Calculated properties

## Zn2SnGeP4 (I-4), at 300 K
r2SCAN results
κ_L along a in a single 100 nm grain: 9.3 W m-1 K-1
b-axis κ_ph within one 100 nm crystallite: 9.3 W m-1 K-1
c-axis lattice thermal conductivity of a single 100 nm grain: 8.3 W m-1 K-1

## ZrSeS (No. 11), at 300 K
r2SCAN+rVV10 results
κ_L along a in a single 100 nm grain: 6.1 W m-1 K-1
b-axis κ_ph within one 100 nm crystallite: 6.7 W m-1 K-1
c-axis lattice thermal conductivity of a single 100 nm grain: 1.1 W m-1 K-1

## Ta₂O₅ (No. 8), at 300 K
r2SCAN results
κ_L along a in a single 100 nm grain: 2.1 W m-1 K-1
b-axis κ_ph within one 100 nm crystallite: 1.6 W m-1 K-1
c-axis lattice thermal conductivity of a single 100 nm grain: 2.7 W m-1 K-1

## YAgW₂O₈ (No. 13), at 300 K
r2SCAN results
κ_L along a in a single 100 nm grain: 1.3 W m-1 K-1
b-axis κ_ph within one 100 nm crystallite: 0.83 W m-1 K-1
c-axis lattice thermal conductivity of a single 100 nm grain: 1.2 W m-1 K-1

## ZnInAlSe₄ (No. 82), at 600 K
r2SCAN+rVV10 results
κ_L along a in a single 100 nm grain: 1.8 W m-1 K-1
b-axis κ_ph within one 100 nm crystallite: 1.8 W m-1 K-1
c-axis lattice thermal conductivity of a single 100 nm grain: 2.2 W m-1 K-1

## Al2SiSe (I-42d), at 300 K
r2SCAN results
κ_L along a in a single 100 nm grain: 8.8 W m-1 K-1
b-axis κ_ph within one 100 nm crystallite: 8.8 W m-1 K-1
c-axis lattice thermal conductivity of a single 100 nm grain: 7.8 W m-1 K-1

## SrCa₃Te₄ (No. 65), at 300 K
r2SCAN+rVV10 results
κ_L along a in a single 100 nm grain: 4.2 W m-1 K-1
b-axis κ_ph within one 100 nm crystallite: 3.9 W m-1 K-1
c-axis lattice thermal conductivity of a single 100 nm grain: 4.4 W m-1 K-1

## FeOF (No. 31), at 300 K
r2SCAN+U results
κ_L along a in a single 100 nm grain: 7.9 W m-1 K-1
b-axis κ_ph within one 100 nm crystallite: 4.5 W m-1 K-1
c-axis lattice thermal conductivity of a single 100 nm grain: 5.5 W m-1 K-1

## BaLa₄Cu₄FeO₁₃ (No. 83), at 300 K
r2SCAN+U results
remark: metallic, and in good metals electrons carry most of the heat; the lattice part leaves out scattering by electrons, so may be too high
κ_L along a in a single 100 nm grain: 1.6 W m-1 K-1
b-axis κ_ph within one 100 nm crystallite: 1.6 W m-1 K-1
c-axis lattice thermal conductivity of a single 100 nm grain: 3.4 W m-1 K-1

## CaCoSi2O6 (C2/c), at 600 K
r2SCAN+U results
κ_L along a in a single 100 nm grain: 2.7 W m-1 K-1
b-axis κ_ph within one 100 nm crystallite: 2.4 W m-1 K-1
c-axis lattice thermal conductivity of a single 100 nm grain: 4.7 W m-1 K-1

## ZnP (No. 2), at 300 K
r2SCAN results
κ_L along a in a single 100 nm grain: 4.3 W m-1 K-1
b-axis κ_ph within one 100 nm crystallite: 5.2 W m-1 K-1
c-axis lattice thermal conductivity of a single 100 nm grain: 2.4 W m-1 K-1

## Al2SbTe4 (P4/nnc), at 300 K
r2SCAN+rVV10 results
κ_L along a in a single 100 nm grain: 0.87 W m-1 K-1
b-axis κ_ph within one 100 nm crystallite: 0.87 W m-1 K-1
c-axis lattice thermal conductivity of a single 100 nm grain: 1.5 W m-1 K-1

## ZnCrTiS₄ (No. 74), at 600 K
r2SCAN results
κ_L along a in a single 100 nm grain: 3.0 W m-1 K-1
b-axis κ_ph within one 100 nm crystallite: 3.4 W m-1 K-1
c-axis lattice thermal conductivity of a single 100 nm grain: 3.0 W m-1 K-1

## CsZnBP₂O₈ (No. 2), at 300 K
r2SCAN results
b-axis κ_ph within one 100 nm crystallite: 0.82 W m-1 K-1

## CdGa₂SnAs₄ (No. 121), at 300 K
r2SCAN+rVV10 results
κ_L along a in a single 100 nm grain: 5.3 W m-1 K-1
b-axis κ_ph within one 100 nm crystallite: 5.3 W m-1 K-1
c-axis lattice thermal conductivity of a single 100 nm grain: 4.0 W m-1 K-1

## La₃SbN₂ (No. 59), at 600 K
r2SCAN results
κ_L along a in a single 100 nm grain: 1.7 W m-1 K-1
b-axis κ_ph within one 100 nm crystallite: 1.4 W m-1 K-1
c-axis lattice thermal conductivity of a single 100 nm grain: 1.4 W m-1 K-1